Within r2SCAN meta-GGA, YNi2Si (P6_3/mmc) is found to have an avg. Bader vol. (Y) of 15.2 Å3, an avg. Bader vol. (Ni) of 15.6 Å3 and an avg. Bader vol. (Si) of 16.6 Å3.

Within r2SCAN+rVV10, C12H8Br2N2O2Os (Pc) is found to have a number of 2p electrons per nitrogen atom in filled states of 3.4, an occupied N 2p band centre relative to the VBM of -5.57 eV, a number of 1s electrons per hydrogen atom in filled states of 0.7, an occupied H 1s band centre relative to the VBM of -6.33 eV, a number of 5d electrons per osmium atom in filled states of 6.5 and an occupied Os 5d band centre relative to the VBM of -2.89 eV.

Within r2SCAN+rVV10 with HSE06 band edges, a Cu monovacancy in CuInGeSe4 (I-4) is found to have a (0/1−) CTL above the VBM of 0.07 eV and a (0/1−) CTL below the CBM of 1.67 eV.

Within r2SCAN meta-GGA, Ag2CdZn3Ga2S8 (P1) is found to have a second-order elastic constant C44 of 24.8 GPa, a second-order elastic constant C55 of 22.9 GPa, a second-order elastic constant C66 of 20.9 GPa, a second-order elastic constant C14 of 0.0 GPa, a second-order elastic constant C15 of 0.2 GPa and a second-order elastic constant C16 of 0.9 GPa.

Within r2SCAN+rVV10, P63/mmc AuSn(10-10) on F-43m BAs(110) is found to have a shortest distance across the interface of 2.16 angstrom and an interface dipole potential of -0.763 eV.

Within r2SCAN+rVV10, RbKNpBr6 (P-31c) is found to have a VB effective density of states at 300 K of 7.3e+20 cm^-3, an energy separation to the next valence band of the same spin of 0.00 eV and an energy separation between the spin-up and spin-down valence-band maxima of 0.57 eV.

Within MACE-MPA-0 (machine-learned potential), Fe2Sb2SeS (P-1) is found to have a modulus of rigidity (Hill average) of 77.18 GPa, a Hill-averaged Young's modulus of 189.1 GPa, a largest normal-mode wavenumber at the simulation cell's Brillouin-zone center of 352.9 cm-1, a mixing energy relative to FeSbSe and FeSbS in the P21/c structure of 12.49 meV atom⁻¹, a Poisson's ratio (Voigt–Reuss–Hill average) of 0.225 and an aggregate compressional wave velocity VP of 5.409 km/s.

Ti2InO (P63/mmc) was studied in PBEsol with the coupling to phonons, where its linear specific heat coefficient equals 17.68 mJ/(mol K²).